Q: What does WC give for Nb₂VRh (space group P4/mmm, No. 123)?
A: The unit cell volume (4 atoms) is 61.95 Å³ and the volume per atom is 15.49 Å³.

Q: What does GGA-PBEsol give for Au2Zn2In (space group P4/mbm)?
A: The unit cell volume is 175.8 Å³ and the number of atoms in the cell is 10.

Task: estimate the GGA-PBEsol result for FeRu₇ (space group Fm3̄m, No. 225).
Answer: unit cell volume 418.0 Å³, number of atoms in the cell 32 and volume per atom 13.06 Å³

Q: What does PET-OMAD-S (machine-learned potential) give for Li3NbTe2S2 (space group Cmm2)?
A: The unit cell volume is 487.9 Å³ and the number of atoms in the cell is 16.

Task: estimate the SOGGA result for NaGaSe₂ (space group I4̄2d, No. 122).
Answer: volume of the unit cell (16 atoms) 409.2 Å³ and volume per atom 25.58 Å³

Q: What does GGA-PBEsol give for rhombohedral Sb (space group R3̄m, No. 166)?
A: The unit cell volume (hexagonal axes) is 178.8 Å³ and the number of atoms in the cell is 6.

Task: estimate the r²SCAN result for Na₂PdSe₂ (space group Cmc2₁, No. 36).
Answer: cell volume 449.8 Å³ and number of atoms in the cell 20

Q: What does GGA-PBE give for Nd₂NiAs₂ (space group P6₃/mmc, No. 194)?
A: The volume of the conventional unit cell is 227.8 Å³ and the number of atoms in the cell is 10.

Task: estimate the GGA-PBEsol result for Ga₂AlPAs₂ (space group I4̄m2, No. 119).
Answer: unit cell volume (12 atoms) 262.4 Å³ and volume per atom 21.87 Å³

Task: estimate the MACE-MPA-0 (machine-learned potential) result for MoFeB₈ (space group C2/m, No. 12).
Answer: unit cell volume 158.5 Å³ and number of atoms in the cell 20

Q: What does r²SCAN give for Tb₂Er₃Si₄ (space group P2₁/c, No. 14)?
A: The unit cell volume (Z = 2) is 408.4 Å³ and the volume per atom is 22.69 Å³.

Q: What does HSE06+D3 give for Na₂B₈O₁₃ (space group P2₁/c, No. 14)?
A: The cell volume V (Z = 4) is 947.6 Å³.

Q: What does GGA-PBEsol give for Nb6Al2InC3 (space group Cm)?
A: The unit cell volume is 353.1 Å³, the number of formula units Z is 2 and the volume per atom is 14.71 Å³.

Q: What does r²SCAN+rVV10 give for C₅H₆N₄OS (space group C2/c, No. 15)?
A: The cell volume (Z = 8) is 1361 Å³ and the volume per atom is 10.01 Å³.

Task: estimate the AM05 result for Pt₃Cu₂ (space group R3̄m, No. 166).
Answer: cell volume (hexagonal axes, 15 atoms) 203.9 Å³

Q: What does BEEF-vdW give for Au4Cu (space group I4/mmm)?
A: The unit cell volume is 173.7 Å³ and the number of formula units Z is 2.